crystal	symmetry	method	result
Al6TaV3O16	P-1	HSE06	unit cell volume 242.6 Å³; number of formula units Z 1; volume per atom 9.330 Å³
Y₈RhIn₃	P6₃mc, #186	r2SCAN	unit cell volume 667.9 Å³; number of formula units Z 2
NaAuO2	P21/c	r2SCAN	unit cell volume 211.7 Å³; number of formula units Z 4; volume per atom 13.23 Å³
Ta4GaC2P	P-6m2	HSE06	conventional cell volume (8 atoms) 110.3 Å³
Zr7TaCo2Ni2	Cmm2	EAM (force field)	unit cell volume (24 atoms) 423.2 Å³; volume per atom 17.64 Å³
PtNiGeSi	Pmn2₁, #31	r2SCAN	unit cell volume (8 atoms) 114.4 Å³
Bi₂Te₃	Pnma, #62	GFN1-xTB (tight binding)	cell volume 582.8 Å³; number of atoms in the cell 20
Ti₈CoZn₃	P4/mmm, #123	PBEsol	cell volume V (Z = 1) 182.0 Å³; volume per atom 15.17 Å³
Co₂Ru₄Ge₂Si	Amm2, #38	optPBE-vdW	unit-cell volume (Z = 2) 242.3 Å³
Ta₂O₅	Pmmn, #59	BLYP	unit cell volume 202.4 Å³; number of atoms in the cell 14; volume per atom 14.46 Å³
ordered Si₀.₁₂₅Ge₀.₈₇₅	P4̄3m, #215	LDA	conventional cell volume 174.8 Å³; number of atoms in the cell 8
RaBe₂P₂	I4/mmm, #139	r2SCAN+D3(BJ)-ATM	unit cell volume 186.5 Å³; number of atoms in the cell 10
BaMg4	I4/mmm	MACE-MPA-0 (machine-learned potential)	cell volume V (10 atoms) 320.6 Å³
KAuS₃	C2/c, #15	r2SCAN+D3(BJ)-ATM	unit cell volume (20 atoms) 520.6 Å³; volume per atom 26.03 Å³
Re2Al	I4/mmm	r2SCAN+rVV10	unit cell volume (6 atoms) 84.60 Å³
ordered Mg₀.₂Zn₀.₈Se	Cm, #8	PET-OMAD-S (machine-learned potential)	unit cell volume 461.7 Å³; number of atoms in the cell 20
LaGdCuO4	I4mm	PBE	unit cell volume 193.6 Å³; number of atoms in the cell 14
KTeS	I-42d	r2SCAN+rVV10	conventional cell volume (Z = 16) 1560 Å³; volume per atom 32.49 Å³
V₃Au₂	I4/mmm, #139	r2SCAN	cell volume 148.5 Å³; number of atoms in the cell 10
BaPbTi2O6	P4/mmm	CHGNet 0.3.0 (machine-learned potential)	conventional cell volume (10 atoms) 128.3 Å³
Ti₃Cd₃O	Fd3̄m, #227	r2SCAN	cell volume 1812 Å³; number of atoms in the cell 112
CsI2F3	Cmcm	r2SCAN+rVV10	unit cell volume (24 atoms) 703.0 Å³
HfSn₃S₃Se₅	P3m1, #156	rev-vdW-DF2	unit cell volume 297.4 Å³; number of formula units Z 1; volume per atom 24.79 Å³
Sc₂SeP	R3̄m, #166	r2SCAN	conventional cell volume (hexagonal axes, Z = 3) 235.3 Å³
Hf₂ZrGeO₈	C222, #21	r2SCAN	volume of the unit cell (24 atoms) 314.0 Å³
AgSn2SbSe4	R-3m	HSEsol	volume of the unit cell (hexagonal axes) 595.0 Å³; number of atoms in the cell 24
Nb3Pd	Cmmm	CHGNet 0.3.0 (machine-learned potential)	unit cell volume (Z = 2) 140.2 Å³
TaVSi₂P₂	P4mm, #99	HSE06	cell volume V 83.69 Å³; number of formula units Z 1; volume per atom 13.95 Å³
NbMoN2	P-3m1	PBEsol	unit cell volume (4 atoms) 40.55 Å³
Nd₂TiVO₆	C2/c, #15	r2SCAN	volume of the unit cell (Z = 4) 476.8 Å³
NaLiNb₂Se₆	R3, #146	PBEsol	unit cell volume (hexagonal axes) 692.3 Å³; number of formula units Z 3
CsRb₂Ag₃Bi₂	R3̄m, #166	PET-MAD-S 1.6 (machine-learned potential)	unit cell volume (hexagonal axes, 24 atoms) 872.3 Å³; volume per atom 36.34 Å³